Simulation summary

[r2SCAN+rVV10] LiBrO3 [P21]: mean Bader basin volume (Li) = 3.1 Å³, mean Bader basin volume (Br) = 16.0 Å³, mean Bader basin volume (O) = 18.0 Å³
[r2SCAN] KCuSe [P63/mmc]: mean Bader basin volume (K) = 20.7 Å³, mean Bader basin volume (Cu) = 18.9 Å³, mean Bader basin volume (Se) = 32.7 Å³
[r2SCAN+rVV10] Y8Sb3Te4S [R-3m, No. 166]: mean Bader basin volume (Y) = 16.9 Å³, mean Bader basin volume (Sb) = 40.6 Å³, mean Bader basin volume (Te) = 41.2 Å³, mean Bader basin volume (S) = 30.1 Å³
[r2SCAN] CaY4Se5 [R-3m]: mean Bader basin volume (Ca) = 13.7 Å³, mean Bader basin volume (Y) = 16.3 Å³, mean Bader basin volume (Se) = 32.8 Å³
[r2SCAN] Ca6Si2ON [Fm-3m, No. 225]: mean Bader basin volume (Ca) = 14.2 Å³, mean Bader basin volume (Si) = 46.7 Å³, mean Bader basin volume (O) = 15.8 Å³, mean Bader basin volume (N) = 18.1 Å³
[r2SCAN] La3Ir7Ge2 [R-3m, No. 166]: mean Bader basin volume (La) = 19.3 Å³, mean Bader basin volume (Ir) = 19.6 Å³, mean Bader basin volume (Ge) = 12.7 Å³
[r2SCAN] Mo2AlSi3 [P1]: mean Bader basin volume (Mo) = 16.5 Å³, mean Bader basin volume (Al) = 6.0 Å³, mean Bader basin volume (Si) = 14.4 Å³
[r2SCAN] Ca2YSc [P4mm, No. 99]: mean Bader basin volume (Ca) = 23.4 Å³, mean Bader basin volume (Y) = 44.5 Å³, mean Bader basin volume (Sc) = 45.2 Å³
[r2SCAN] Ba2Rh5Ga4 [Fmmm, No. 69]: mean Bader basin volume (Ba) = 24.9 Å³, mean Bader basin volume (Rh) = 21.3 Å³, mean Bader basin volume (Ga) = 15.4 Å³
[r2SCAN+rVV10] Rb3NbBr6 [P2_1/c, No. 14]: mean Bader basin volume (Rb) = 29.0 Å³, mean Bader basin volume (Nb) = 15.3 Å³, mean Bader basin volume (Br) = 41.9 Å³
[r2SCAN] La3Co7Pt2 [R-3m, No. 166]: mean Bader basin volume (La) = 20.1 Å³, mean Bader basin volume (Co) = 14.8 Å³, mean Bader basin volume (Pt) = 19.1 Å³
[r2SCAN] EuMgSi [Pnma, No. 62]: mean Bader basin volume (Eu) = 22.0 Å³, mean Bader basin volume (Mg) = 7.7 Å³, mean Bader basin volume (Si) = 41.5 Å³
[r2SCAN] In4Ga2Bi [Cmmm, No. 65]: mean Bader basin volume (In) = 26.1 Å³, mean Bader basin volume (Ga) = 20.5 Å³, mean Bader basin volume (Bi) = 33.3 Å³
[r2SCAN] NaCl-type TmP: mean Bader basin volume (Tm) = 14.8 Å³, mean Bader basin volume (P) = 28.5 Å³
[r2SCAN] RbAuF6 [R-3, No. 148]: mean Bader basin volume (Rb) = 25.0 Å³, mean Bader basin volume (Au) = 11.2 Å³, mean Bader basin volume (F) = 15.1 Å³
[r2SCAN+U] Co(SO4)2 [P1]: mean Bader basin volume (Co) = 7.7 Å³, mean Bader basin volume (S) = 3.5 Å³, mean Bader basin volume (O) = 15.2 Å³